Simulation summary

With r2SCAN+U, we obtain for Ca2FeAlO6 (P21/c, No. 14) a cell volume V of 202.6 Å³ and a number of atoms in the cell of 20.
Calculations on SC16 GaAs (Pa-3) with r2SCANh yield a cell volume V of 334.5 Å³ and a number of formula units Z of 8.
With vdW-DF-C09, we obtain for BaPdGe3 (I4mm, No. 107) a cell volume V of 216.9 Å³ and a number of formula units Z of 2.
With r²SCAN, we obtain for RbSc5Te4Se4 (Cm, No. 8) a cell volume V (Z = 2) of 815.9 Å³ and a volume per atom of 29.14 Å³.
With r2SCAN+rVV10, we obtain for CrTiBr6 (P-31c, No. 163) a cell volume V (16 atoms) of 440.8 Å³.
With GGA-PBEsol, we obtain for Mg6S5Se (R3m, No. 160) a cell volume V (hexagonal axes) of 831.3 Å³ and a number of atoms in the cell of 36.
With rVV10, we obtain for LiH4CoO4 (P-1, No. 2) a cell volume V (Z = 1) of 71.79 Å³ and a volume per atom of 7.179 Å³.
Calculations on SrAl2C2 (P-3m1, No. 164) with LDA yield a cell volume V (5 atoms) of 68.19 Å³.
With PBEsol+D3(BJ), we obtain for BeMg3Hg3Te7 (R3m, No. 160) a cell volume V (hexagonal axes) of 1326 Å³ and a number of formula units Z of 3.
With GGA-PBEsol, we obtain for CsCl-type TiRu a cell volume V of 28.23 Å³, a number of atoms in the cell of 2 and a volume per atom of 14.11 Å³.
With r²SCAN, we obtain for CuNi2In (I-4m2) a cell volume V of 103.9 Å³ and a number of formula units Z of 2.
Calculations on Ta4Nb4SiCN4 (C222, No. 21) with GGA-PBEsol yield a cell volume V of 357.9 Å³ and a number of atoms in the cell of 28.
With r2SCAN-L, we obtain for Hf2B3C (Imm2) a cell volume V (12 atoms) of 115.4 Å³ and a volume per atom of 9.617 Å³.
Calculations on Ba2HgMoO6 (I4/m) with r²SCAN yield a cell volume V of 300.9 Å³, a number of formula units Z of 2 and a volume per atom of 15.04 Å³.
With r²SCAN, we obtain for Mn7C (Pmm2, No. 25) a cell volume V of 854.4 Å³ and a number of formula units Z of 8.
With r2SCAN+rVV10, we obtain for Rb5I3BrCl (Imm2, No. 44) a cell volume V of 884.6 Å³ and a number of formula units Z of 2.